With PBEsol+DMFT, we obtain for Ti3NbCo8Al4 [Pm-3m, no. 221] a Sommerfeld coefficient γ of 88.00 mJ/(mol K²).
With PBEsol+DMFT, we obtain for Zr2Fe2RhPdAl2 [P-4m2, no. 115] (on the lattice of Ti2Fe2RhPdAl2) a Sommerfeld coefficient γ of 11.568 mJ/(mol K²).
Calculations on Sc3PdGa3 [C2/m, no. 12] with r2SCAN meta-GGA yield a convex hull distance ΔE_hull of 15 meV atom⁻¹, a cohesive energy Ec of 4.29 eV/atom, a DOS at EF of 0.49 per eV per atom, a γ_bare of 7.98 mJ/(mol K²) and a volumetric mass density of 5.63 g/cm^3.
With r2SCAN meta-GGA, we obtain for RbInO [Cmcm] a convex hull distance ΔE_hull of 22 meV atom⁻¹, a cohesive energy Ec of 3.22 eV/atom, a DOS at EF of 0.08 per eV per atom, a γ_bare of 0.57 mJ/(mol K²) and a volumetric mass density of 5.40 g/cm^3.
Calculations on a (110)-oriented Ti4VGa5 surface [P4/mmm, no. 123] (3.9 Å film) with PBEsol+DMFT yield a Sommerfeld coefficient γ of 154.4 mJ/(mol K²).
With ab initio molecular dynamics (r2SCAN, at a learned potential's melting point), we obtain for TiGe [Pnma] a latent heat of fusion (AIMD) of 51.6 kJ/mol, a volume expansion on melting ΔV/Vs of 6.3 %, a V_solid at the calculated melting point Tm (ab initio MD) of 17.15 Å³/atom, a DFT-MD liquid density ρL at the computed Tm of 5.49 g/cm^3, an average atomic diffusion coefficient in the melt at the calculated melting point (AIMD) of 1.1 10⁻⁵ cm²/s and a N(EF) of the liquid at the calculated Tm (AIMD) of 0.83 per eV and atom.
Calculations on Sc3HfZr2Ni6 [C2/m, no. 12] with PBEsol+DMFT yield a Sommerfeld coefficient γ of 28.14 mJ/(mol K²).
In the lab, CaF2 (Fm-3m) shows a standard entropy of 68.87 J/(mol K) (fluorite, 298 K). With r2SCAN meta-GGA, we obtain for cubic CaF2 a vibrational entropy at 50 K of 2.4 J/(mol K), a vibrational entropy at 100 K of 13.8 J/(mol K), a vibrational entropy at 200 K of 43.5 J/(mol K), a vibrational entropy at 298 K of 67.8 J/(mol K), a vibrational entropy at 600 K of 116.4 J/(mol K) and a vibrational entropy at 1000 K of 153.9 J/(mol K).
Calculations on Ta2Fe3Sn [P6_3/mmc, no. 194] with r2SCAN meta-GGA yield a convex hull distance ΔE_hull of 49 meV atom⁻¹, a cohesive energy Ec of 5.55 eV/atom, a DOS at EF of 0.71 per eV per atom, a γ_bare of 10.02 mJ/(mol K²), a volumetric mass density of 12.01 g/cm^3 and a SOC-corrected formation energy of -0.029 eV/atom.
Calculations on La2Ni4Ge3P [P-4m2, no. 115] with r2SCAN meta-GGA yield a convex hull distance ΔE_hull of 47 meV atom⁻¹, a cohesive energy Ec of 4.91 eV/atom, a DOS at EF of 0.60 per eV per atom, a γ_bare of 14.1 mJ/(mol K²) and a volumetric mass density of 7.56 g/cm^3.
With r2SCAN meta-GGA, we obtain for BaAg8Zn4 [I4/mmm] a convex hull distance ΔE_hull of 27 meV atom⁻¹, a cohesive energy Ec of 2.48 eV/atom, a DOS at EF of 0.38 per eV per atom, a γ_bare of 11.6 mJ/(mol K²) and a volumetric mass density of 8.75 g/cm^3.
With r2SCAN meta-GGA, we obtain for Sc5Ni4Ru [P4/mmm] a convex hull distance ΔE_hull of 5 meV atom⁻¹, a cohesive energy Ec of 5.01 eV/atom, a DOS at EF of 0.59 per eV per atom, a γ_bare of 13.9 mJ/(mol K²) and a volumetric mass density of 5.91 g/cm^3.
Calculations on Sc2Mn3Rh [P6_3/mmc, no. 194] with r2SCAN meta-GGA yield a convex hull distance ΔE_hull of 45 meV atom⁻¹, a cohesive energy Ec of 4.25 eV/atom, a DOS at EF of 0.74 per eV per atom, a γ_bare of 10.50 mJ/(mol K²) and a volumetric mass density of 5.99 g/cm^3.
Calculations on Nb2Ru5GeB2 [P4/mbm] with r2SCAN meta-GGA yield a convex hull distance ΔE_hull of 0.0 meV atom⁻¹, a cohesive energy Ec of 6.62 eV/atom, a DOS at EF of 0.31 per eV per atom, a γ_bare of 7.3 mJ/(mol K²) and a volumetric mass density of 10.24 g/cm^3.
With r2SCAN+rVV10, harmonic, at constant volume, we obtain for GaAl2Sb3 [Cc] an isochoric heat capacity at 298 K from r2SCAN harmonic lattice dynamics of 138.0 J/(mol K).
Calculations on Ba3PtZn3 [C2/m, no. 12] with r2SCAN meta-GGA yield a convex hull distance ΔE_hull of 46 meV atom⁻¹, a cohesive energy Ec of 2.72 eV/atom, a DOS at EF of 0.59 per eV per atom, a γ_bare of 9.66 mJ/(mol K²), a volumetric mass density of 6.24 g/cm^3 and a SOC-corrected formation energy of -0.395 eV/atom.
Calculations on MoRu3 [P6_3/mmc, no. 194] with PBEsol+DMFT yield a Sommerfeld coefficient γ of 11.152 mJ/(mol K²).
With r2SCAN meta-GGA, we obtain for ScFe6Ge4 [R-3m] a heat capacity at constant volume (50 K) of 54 J/(mol K), a heat capacity at constant volume (100 K) of 154 J/(mol K), a heat capacity at constant volume (200 K) of 232 J/(mol K), a heat capacity at constant volume (298 K) of 254 J/(mol K), a heat capacity at constant volume (600 K) of 270 J/(mol K) and a heat capacity at constant volume (1000 K) of 273 J/(mol K).
With r2SCAN+rVV10, we obtain for Tl3MnPu2Se6 [C2/m] a convex hull distance ΔE_hull of 19 meV atom⁻¹, a cohesive energy Ec of 3.98 eV/atom, a DOS at EF of 0.27 per eV per atom, a γ_bare of 7.8 mJ/(mol K²), a volumetric mass density of 8.10 g/cm^3 and a SOC-corrected formation energy of -1.099 eV/atom.
With r2SCAN meta-GGA, we obtain for CoRhAs [Pnma] a convex hull distance ΔE_hull of 115 meV atom⁻¹, a cohesive energy Ec of 4.60 eV/atom, a DOS at EF of 0.52 per eV per atom, a γ_bare of 3.66 mJ/(mol K²) and a volumetric mass density of 10.13 g/cm^3.
With r2SCAN meta-GGA, we obtain for Hf2Co3 [Cmce, no. 64] a convex hull distance ΔE_hull of 123 meV atom⁻¹, a cohesive energy Ec of 5.60 eV/atom, a DOS at EF of 0.74 per eV per atom, a γ_bare of 8.75 mJ/(mol K²), a volumetric mass density of 11.92 g/cm^3 and a SOC-corrected formation energy of -0.227 eV/atom.
Calculations on Sr3OsN3 [Cmcm, no. 63] with r2SCAN meta-GGA yield a convex hull distance ΔE_hull of 10 meV atom⁻¹, a cohesive energy Ec of 4.71 eV/atom, a DOS at EF of 0.17 per eV per atom, a γ_bare of 2.80 mJ/(mol K²), a volumetric mass density of 6.40 g/cm^3 and a SOC-corrected formation energy of -0.723 eV/atom.
Calculations on BaCu2O2 [I4_1/amd, no. 141] with r2SCAN meta-GGA yield a vibrational entropy at 50 K of 23.5 J/(mol K), a vibrational entropy at 100 K of 62.5 J/(mol K), a vibrational entropy at 200 K of 119.5 J/(mol K), a vibrational entropy at 298 K of 160.0 J/(mol K), a vibrational entropy at 600 K of 239.5 J/(mol K) and a vibrational entropy at 1000 K of 301.5 J/(mol K).
With r2SCAN+rVV10, we obtain for BiGa2Se4 [P4/nnc, no. 126] a heat capacity at constant volume (50 K) of 68.6 J/(mol K), a heat capacity at constant volume (100 K) of 121.8 J/(mol K), a heat capacity at constant volume (200 K) of 156.8 J/(mol K), a heat capacity at constant volume (298 K) of 165.9 J/(mol K), a heat capacity at constant volume (600 K) of 172.2 J/(mol K) and a heat capacity at constant volume (1000 K) of 173.6 J/(mol K).
Calculations on Ca2PdP3 [Fmmm] with r2SCAN meta-GGA yield a convex hull distance ΔE_hull of 115 meV atom⁻¹, a cohesive energy Ec of 4.03 eV/atom, a DOS at EF of 0.33 per eV per atom, a γ_bare of 4.74 mJ/(mol K²) and a volumetric mass density of 3.89 g/cm^3.
Calculations on Li2Ca3N6 [Pmma, no. 51] with r2SCAN meta-GGA yield a convex hull distance ΔE_hull of 74 meV atom⁻¹, a cohesive energy Ec of 4.03 eV/atom, a DOS at EF of 0.26 per eV per atom, a γ_bare of 6.7 mJ/(mol K²) and a volumetric mass density of 2.67 g/cm^3.
Calculations on Ti3Rh3Ge2Si [P-62m, no. 189] with r2SCAN meta-GGA yield a convex hull distance ΔE_hull of 5 meV atom⁻¹, a cohesive energy Ec of 5.65 eV/atom, a DOS at EF of 1.00 per eV per atom, a γ_bare of 21.33 mJ/(mol K²) and a volumetric mass density of 7.83 g/cm^3.
Calculations on β-AgVO3 [Cm, no. 8] with r2SCAN meta-GGA yield a vibrational entropy at 50 K of 15.5 J/(mol K), a vibrational entropy at 100 K of 40.5 J/(mol K), a vibrational entropy at 200 K of 85.5 J/(mol K), a vibrational entropy at 298 K of 120.5 J/(mol K), a vibrational entropy at 600 K of 195.5 J/(mol K) and a vibrational entropy at 1000 K of 256.0 J/(mol K).
With PBEsol+DMFT, we obtain for LaCoP [I41md] (+1.6% biaxial strain in the (001) plane, other dimensions held) a Sommerfeld coefficient γ of 12.714 mJ/(mol K²).
Calculations on ZrGeSi [Cmcm, no. 63] with r2SCAN, quasi-harmonic to first order, at constant pressure, with the electrons' part, if any yield a r2SCAN isobaric heat capacity at 300 K of 69.3 J/(mol K).
With r2SCAN+U, we obtain for ilmenite-type MnGeO3 [R-3, no. 148] a vibrational entropy at 50 K of 3.5 J/(mol K), a vibrational entropy at 100 K of 17.5 J/(mol K), a vibrational entropy at 200 K of 53.5 J/(mol K), a vibrational entropy at 298 K of 86.5 J/(mol K), a vibrational entropy at 600 K of 160.0 J/(mol K) and a vibrational entropy at 1000 K of 220.5 J/(mol K).
With r2SCAN meta-GGA, we obtain for Cu3HfS4 [Amm2] a convex hull distance ΔE_hull of 43 meV atom⁻¹, a cohesive energy Ec of 4.54 eV/atom, a DOS at EF of 0.50 per eV per atom, a γ_bare of 9.36 mJ/(mol K²), a volumetric mass density of 5.77 g/cm^3 and a SOC-corrected formation energy of -0.801 eV/atom.